Computed values

orthorhombic strontium calcium lead telluride SrCaPb2Te4 [Imma, orthorhombic], Imma order with 46% unlike pairs | HSEsol (remark: doubtful: it includes the strain energy of another functional's geometry) | relative energy E_rel (reference: P2/m ordering): 0.025 meV/atom